First-principles data

ordered Hg0.5Zn0.5S (110) surface [Pmc21, #26], terminated by HgZnS2 over HgZnS2; DFT (r2SCAN); outer atoms move out from slab middle (Zn) -0.61 Å; outer atoms move out from slab middle (Hg) -0.52 Å
In2Pt2CdAl [P-4m2, #115], in the unit cell of MgCdPt2In2; DFT (PBEsol); density of states within about 0.2 eV of the Fermi level 0.378 states/eV per atom
Cu3Ir [P-6m2, #187]; hybrid DFT (HSE06); formation energy 0.1 eV per atom
Ir5Fe3B2 [P4/mbm, #127]; DFT (r2SCAN); shear modulus 121 GPa; Young's modulus 317 GPa
F-43m GaP(110) on Cmm2 V2MoO8(010); r²SCAN+rVV10; shortest distance across 1.63 Å
TiYO3 [Cc, #9]; r²SCAN+U; formation energy -3.6 eV per atom
film of CaAl2 on Ga2AsSb(001); r²SCAN with HSE06 band edges (remark: this method failed its lab check); electron barrier -0.06 eV; hole barrier 0.47 eV
Pd7Tl [Fm-3m]; hybrid DFT (HSE06); formation energy -0.2 eV per atom
K2Na4Fe2O5 [P42/mnm]; DFT (r2SCAN); mean field temperature 494 K; Curie Weiss temperature -490 K; magnon bandwidth 41 meV
CuGePS [R3m], Sb on Ge's site; r²SCAN with HSE06 band edges; zero phonon line (hole capture at charge 0) 0.40 eV; relaxation energy (hole capture at charge 0) 0.15 eV; mean phonon energy (hole capture at charge 0) 36 meV; lower bound on the Huang Rhys factor (hole capture at charge 0) 4.3; classical barrier to nonradiative capture (hole capture at charge 0) 0.10 eV; emission peak if radiative (hole capture at charge 0) 0.25 eV
InZnCa6 [I4/mmm, #139]; DFT (r2SCAN); interband ε2 (0.5 eV) 93; interband ε2 (0.75 eV) 42; interband ε2 (1 eV) 29; interband ε2 (1.25 eV) 21; interband ε2 (1.5 eV) 9.6; interband ε2 (2 eV) 4.3
C12H12N2O3S [P-1]; r²SCAN+rVV10; gap slope with pressure -98.1 meV/GPa; theoretical gap slope with log volume 1.32 eV; theoretical least direct gap slope with log volume 1.26 eV; hydrostatic bulk modulus 13.4 GPa
calcium fluoride [Fm-3m, #225], Ca vacancy defect neighboring a F vacancy defect; hybrid DFT (HSE06) (remark: shallow levels aren't counted); lowest stable charge -2 e
YAgGa2Al [I-4m2]; DFT (r2SCAN); elastic constant (C11) 154 GPa; elastic constant (C12) 51.6 GPa; elastic constant (C13) 56.5 GPa; elastic constant (C33) 185 GPa; elastic constant (C44) 62.4 GPa; elastic constant (C66) 47.6 GPa
MgSrB2O5 [P21/c, #14], calculated at 300 K; DFT (r2SCAN); frequency below which heat is carried (50%) 65 cm-1; frequency below which heat is carried (90%) 222 cm-1
eta-phase (Ni2Nb3Si); DFT (r2SCAN); elastic constant (C11) 255 GPa; elastic constant (C12) 171 GPa; elastic constant (C44) 85.4 GPa